Mo2HfSi2C5 (space group #156)
functional: hybrid DFT (HSE06)
unit cell volume: 122.1 Å³
number of atoms in the cell: 10
volume per atom: 12.21 Å³

ordered Mg0.25Cd0.75O (space group #166)
functional: DFT (r2SCAN)
volume of the unit cell (hexagonal axes, 24 atoms): 290.9 Å³

PbSi7C4Ge4 (space group #156)
functional: GFN1-xTB (tight binding)
unit cell volume (16 atoms): 278.8 Å³
volume per atom: 17.43 Å³

ordered Sc3Te0.5Se0.5 (space group #38)
functional: DFT (r2SCAN)
volume of the unit cell: 359.9 Å³
number of atoms in the cell: 16